First-principles data

r2SCAN and r2SCAN+rVV10 predicts that In2ZnSe2S2 in C2 (remark: signs depend on the cell's orientation) has a r63 of -0.09 pm/V and a r52 of -0.02 pm/V.
r2SCAN predicts that RbLiMoO4 in Cc (remark: signs depend on the cell's orientation) has a r21 of 0.48 pm/V, a r13 of -0.34 pm/V, a r42 of -0.30 pm/V and a r11 of 0.07 pm/V.
r2SCAN and r2SCAN+rVV10 gives AuCaBaSb in F-43m (remark: signs depend on the cell's orientation) a r41 of 2.54 pm/V.
r2SCAN and r2SCAN+rVV10 predicts that GaLaSe2 in Pm (remark: signs depend on the cell's orientation) has a r53 of 0.66 pm/V, a r51 of 0.63 pm/V, a r42 of 0.60 pm/V and a r31 of -0.31 pm/V.
r2SCAN predicts that α-hafnium tungstate (remark: signs depend on the cell's orientation) has a r41 of -0.26 pm/V.
r2SCAN gives VMg2N3 in Cmc21 (remark: signs depend on the cell's orientation) a r33 of 3.80 pm/V, a r23 of -2.62 pm/V, a r42 of -1.96 pm/V, a r13 of -0.89 pm/V and a r51 of -0.73 pm/V.
r2SCAN gives HgBeS2 in Pna21 (remark: signs depend on the cell's orientation) a r33 of 6.07 pm/V, a r23 of -4.27 pm/V, a r42 of -2.61 pm/V, a r51 of -2.60 pm/V and a r13 of -1.51 pm/V.
r2SCAN predicts that LiSi2N3 in Cmc21 (remark: signs depend on the cell's orientation) has a r33 of -0.74 pm/V, a r42 of 0.15 pm/V, a r23 of 0.15 pm/V, a r51 of -0.02 pm/V and a r13 of -0.02 pm/V.
r2SCAN gives ZnTa2O6 in P321 (remark: signs depend on the cell's orientation) a r41 of 0.96 pm/V and a r11 of 0.88 pm/V.
r2SCAN and r2SCAN+rVV10 predicts that GaMgAgSe3 in Cm (remark: signs depend on the cell's orientation) has a r23 of 1.18 pm/V, a r13 of -0.91 pm/V, a r42 of -0.20 pm/V and a r21 of -0.04 pm/V.
r2SCAN gives CdMgO2 in R3m (remark: signs depend on the cell's orientation) a r22 of 3.74 pm/V, a r51 of 3.53 pm/V, a r13 of 2.83 pm/V and a r33 of 0.71 pm/V.